Calculated properties

compound, symmetry, case, method, remark, result
ZnInGaO4, R3m, Ir on Zn's site, DD-RSH-CAM, further charges may be stable, trap level E_t − E_v (3+/2+) 1.93 eV; trap depth E_c − E_t (3+/2+) 2.54 eV; trap level E_t − E_v (2+/+) 2.59 eV; trap depth E_c − E_t (2+/+) 1.88 eV; trap level E_t − E_v (+/0) 4.28 eV; trap depth E_c − E_t (+/0) 0.19 eV
Ca5(BO3)3F, Cm, antisite O on the F sublattice (O_{F}), r2SCAN with HSE06 band edges, further charges may be stable, trap level E_t − E_v (0/−) 1.79 eV; trap depth E_c − E_t (0/−) 4.25 eV
K2Si2O5, Cc, "O vacancy (V_{O}), on the 4a site, fractional coordinates 0.4, 0.08, 0.22", r2SCAN with HSE06 band edges, further charges may be stable, trap level E_t − E_v (2+/0) 2.98 eV; trap depth E_c − E_t (2+/0) 3.19 eV
Ba2HfSe2S2, I4/mmm, N substituting for S (N_{S}), DD-RSH-CAM, -, trap level E_t − E_v (0/−) 0.65 eV; trap depth E_c − E_t (0/−) 1.09 eV
cubic Sc2O3, Ia-3, interstitial Cr atom (Cr_{i}), DD-RSH-CAM, further charges may be stable, trap level E_t − E_v (4+/3+) 0.55 eV; trap depth E_c − E_t (4+/3+) 6.74 eV
GeSeS, P2_1/c, S vacancy (V_{S}), hybrid DFT (HSE06), -, trap level E_t − E_v (2+/0) 0.39 eV; trap depth E_c − E_t (2+/0) 2.22 eV; trap level E_t − E_v (0/−) 2.20 eV; trap depth E_c − E_t (0/−) 0.42 eV; trap level E_t − E_v (−/2−) 2.30 eV; trap depth E_c − E_t (−/2−) 0.31 eV
α-quartz GeO2, -, N substituting for O (N_{O}), PBE0, -, trap level E_t − E_v (+/0) 1.81 eV; trap level E_t − E_v (0/−) 3.91 eV
diopside-type CaMgGe2O6, -, Eu substituting for Ca (Eu_{Ca}), hybrid DFT (HSE06), -, trap level E_t − E_v (+/0) 3.43 eV; trap depth E_c − E_t (+/0) 1.74 eV
Cu2O, Pn-3m, pair made of an O vacancy and Zn substituting for Cu (V_{O}–Zn_{Cu}), hybrid DFT (HSE06), -, trap level E_t − E_v (+/0) 1.40 eV; trap depth E_c − E_t (+/0) 0.63 eV; trap level E_t − E_v (0/−) 1.90 eV; trap depth E_c − E_t (0/−) 0.13 eV
Pb3ZrTi2O9, Pmm2, "Eu substituting for Pb (Eu_{Pb}), on the 1a site, fractional coordinates 0, 0, 0", r2SCAN with HSE06 band edges, -, trap level E_t − E_v (+/0) 1.72 eV; trap depth E_c − E_t (+/0) 1.67 eV
amorphous SiO2, -, "Bi on Si's site, mean over sites", hybrid DFT (HSE06), this method failed its lab check; a learned potential made the glass; HSE06 spreads holes too much in silica; often metastable, trap level E_t − E_v (−/2−) 7.65 eV; trap depth E_c − E_t (−/2−) -0.15 eV
2H-AlN, -, pair made of O substituting for N and Ge substituting for Al (O_{N}–Ge_{Al}), hybrid DFT (HSE06), -, trap level E_t − E_v (2+/0) 3.06 eV; trap depth E_c − E_t (2+/0) 2.53 eV; trap level E_t − E_v (0/2−) 5.36 eV; trap depth E_c − E_t (0/2−) 0.24 eV
ScVTe2O8, P2_1/c, Mo substituting for vanadium (Mo_{V}), hybrid DFT (HSE06), -, trap level E_t − E_v (+/0) 3.25 eV; trap depth E_c − E_t (+/0) 0.75 eV; trap level E_t − E_v (0/−) 3.77 eV; trap depth E_c − E_t (0/−) 0.22 eV
enargite-type Cu3PSe4, -, "As substituting for Se (As_{Se}), crystallographic site 4b, atomic coordinates (0.24, 0.66, 0.62)", r2SCAN with HSE06 band edges, -, trap level E_t − E_v (0/−) 0.04 eV; trap depth E_c − E_t (0/−) 1.02 eV
CuAu-ordered Ga0.5Al0.5N, -, Si substituting for Ga (Si_{Ga}), r2SCAN with HSE06 band edges, -, trap level E_t − E_v (+/0) 4.12 eV; trap depth E_c − E_t (+/0) 0.05 eV
K3AlAs2, P-1, "antisite Al on the As sublattice (Al_{As}), on the 2i (0.3, 0.66, 0.81) site", DD-RSH-CAM, -, trap level E_t − E_v (+/0) 0.45 eV; trap depth E_c − E_t (+/0) 1.16 eV; trap level E_t − E_v (0/−) 1.06 eV; trap depth E_c − E_t (0/−) 0.55 eV